DFT results

r2SCAN predicts that NiAs-type PtSn [P63/mmc, no. 194] has an average on-site harmonic force constant for platinum of 146 N/m and an average on-site harmonic force constant for tin of 128 N/m. r2SCAN gives Y4In3Ga [Pmm2] (remark: metallic, and in good metals electrons carry most of the heat) a B/G of 1.72, a longitudinal wave speed c_L of 4.39 km s⁻¹, a transverse sound velocity of 2.51 km s⁻¹, a mean acoustic wave velocity of 2.79 km s⁻¹, a Debye temperature of 276 K and a minimum phonon thermal conductivity of 0.58 W/mK. PBEsol gives a (001)-oriented surface of orthorhombic TaNb2B4 [Immm, no. 71] a surface formation energy of 3.32 J/m². r2SCAN predicts that tetragonal Na4NpO5 [I4/m, no. 87] has a G-modulus of 39.7 GPa, a modulus of elasticity of 96.5 GPa, a Poisson's ratio of 0.22, a ρ of 5.28 g/cm3, a K of 51.3 GPa and a universal anisotropy of 1.1. HSE06 gives rhombohedral GeSb3 [R-3m, no. 166] a formation enthalpy of 0.11 eV per atom. HSE06 gives orthorhombic Nb5V [Cmmm, no. 65] a wavenumber of the lowest-lying optical phonon at the Brillouin zone centre (negative if imaginary) of 103.0 cm⁻¹. r2SCAN+rVV10 predicts that a hexagonal TaB2(10-11)/monoclinic ZrSe3(001) stack has a shortest distance across the interface of 2.08 Å and an interface dipole potential step ΔV of -0.44 eV. r2SCAN+rVV10 gives a (10-10)-oriented surface of hexagonal actinium chloride (AcCl3) [P63/m, no. 176] (Cl termination above Cl and Ac) an occupied surface-state energy referenced to the valence band top of 0.17 eV and a scalar surface stress ½ Tr f (positive if tensile) of 0.5 N/m. r2SCAN predicts that orthorhombic SrCaCuAs2 [Cmc21, no. 36] has a bare plasma frequency ω_pl of 2.39 eV, a r.m.s. Fermi speed of 3.03 ×10⁵ m/s, a ρ_0 × λ of 27.9 ×10⁻¹⁶ Ω m², a lowest free-carrier plasma energy of 1.63 eV, a Drude plasma energy (maximum over directions) of 3.13 eV and a product of bulk resistivity and mean free path (ρ_0λ) along the optimal axis of 17.5 ×10⁻¹⁶ Ω m². r2SCAN+U predicts that CaCo(AsO4)F [C2/c] has a shortest As–O distance of 1.70 Å, a shortest Co–F distance of 1.97 Å and a shortest Ca–F distance of 2.21 Å. r2SCAN+rVV10 gives RbCd2Cl5 [Cmcm] an electron band mass of 0.47 m0. r2SCAN predicts that monoclinic Rb3LiCe2O6 [C2/m, no. 12] has an electron band mass of 22.00 m0. r2SCAN gives tetragonal Sr3Ge2O7 [I4/mmm, no. 139] (remark: without LO-TO splitting) an ω_max(Γ) of 679 cm⁻¹. PBEsol predicts that rhombohedral potassium hexafluorobromate (KBrF6) [R-3m, no. 166] has a c33 of 35.84 GPa, a c44 of 6.49 GPa, a Poisson's ratio from the Hill-averaged bulk and shear moduli of 0.326, a speed of sound (longitudinal, polycrystalline) of 2.900 km s⁻¹, an isotropic aggregate V_S of 1.474 km s⁻¹ and a Debye characteristic temperature from elastic data of 197.6 K. HSE06 predicts that tetragonal AuZn2Ga [P4/mmm, no. 123] (remark: doubtful) has an average electron speed at the Fermi level of 11.86 10⁵ m/s. r2SCAN+rVV10 predicts that an orthorhombic PdSi(011)/C49 ZrSi2(010) stack has a work of separation per unit area of 2.82 J/m², a shortest distance across the interface of 2.44 Å and a contact potential difference Φ(PdSi) − Φ(ZrSi2) of 0.69 eV. PET-MAD-S 1.6 (machine-learned potential) predicts that orthorhombic PbSi2CGe2 [Imm2, no. 44] has a wavenumber of the lowest-lying optical phonon at the Brillouin zone centre (negative if imaginary) of 40.82 cm⁻¹. vdW-DF2 gives trigonal MgLaPt2Zn2 [P-3m1, no. 164] a density of states within about 0.2 eV of the Fermi energy of 0.421 states/eV per atom, a G_VRH of 21.35 GPa, a Hill-averaged Young's modulus of 58.66 GPa, a c11 of 120.3 GPa, a c12 of 90.11 GPa and a c13 of 46.94 GPa. r2SCAN predicts that monoclinic strontium germanate (SrGeO3) [C2/c, no. 15] (at 600 K) has a frequency below which phonons contribute 50% of κ_L of 60 cm⁻¹ and a frequency below which phonons contribute 90% of κ_L of 408 cm⁻¹. PBEsol predicts that tetragonal Y2NP [P4/nmm, no. 129] (at 2 GPa) has a calculated bandgap energy of 0.00 eV. r2SCAN predicts that orthorhombic SmGaSb2 [C2221, no. 20] has a highest phonon energy ħω_max of 28 meV. r2SCAN predicts that Rb3TeO3F3 [R3] has a V_zz(Te) of 27.9 ×10²¹ V/m², an electric field gradient asymmetry η at the tellurium nucleus of 0.00, a V_zz(O) of 14.1 ×10²¹ V/m², an electric field gradient asymmetry η at the oxygen nucleus of 0.08, an O NQCC (absolute value) of 8.72 MHz and a highest ν_NQR(O) of 2.61 MHz. r2SCAN+rVV10 gives triclinic C12H10Cl2N2Zn [P-1, no. 2] an average Bader charge of N of -1.36 e, an average Bader charge of H of 0.09 e, an average Bader charge of Zn of 1.20 e, an average Bader charge of C of 0.17 e and an average Bader charge of Cl of -0.69 e. HSE06 predicts that the rubidium vacancy in hexagonal rubidium magnesium fluoride (site 4f at 1/3 2/3 0.1) (remark: further charges may be stable) has a trap level E_t − E_v (0/−) of 0.90 eV and a trap depth E_c − E_t (0/−) of 8.39 eV. r2SCAN gives tetragonal CeMg12 [I4/mmm, no. 139] a number of 5d electrons per cerium atom in filled states of 3.1, an occupied Ce 5d band center relative to the Fermi level of -1.18 eV, a number of 4f electrons per cerium atom in filled states of 1.2 and an occupied Ce 4f band center relative to the Fermi level of -0.68 eV. r2SCAN+rVV10 gives TeSe2 [P21] an average Te vibrational frequency ω_av of 94 cm⁻¹ and an average Se vibrational frequency ω_av of 126 cm⁻¹. r2SCAN+rVV10 shifted to the HSE06 gap predicts that monoclinic Rb2ThS3 [C2/m, no. 12] has a refractive index in the long-wavelength limit of 2.08, an optical dielectric constant of 4.31, a real part of the complex refractive index at 589 nm of 2.16, a long-wavelength birefringence of 0.064, an optical birefringence at 589 nm of 0.080 and an Abbe number of 17. r2SCAN with HSE06 band edges gives a vanadium-on-gallium substitution in rhombohedral CdGaAsS [R3m, no. 160] (remark: further charges may be stable) a trap level E_t − E_v (+/0) of 0.10 eV and a trap depth E_c − E_t (+/0) of 1.29 eV. r2SCAN predicts that Y6Pt2Al [Immm] has a width of the hyperbolic region of 0.00 eV and an average interband ε₂ between 800 and 2500 nm of 39. MACE-MPA-0 (machine-learned potential) gives monoclinic Ca2Sc2O5 [C2/m, no. 12] a bulk modulus B of 129 GPa. HSE06 predicts that orthorhombic LaAu [Pnma, no. 62] has a formation enthalpy of -0.84 eV per atom. r2SCAN gives monoclinic Sc3Ag2Ga4 [C2/m, no. 12] a λ_dip (reflectance) of 420 nm and a dip reflectance of 46 %.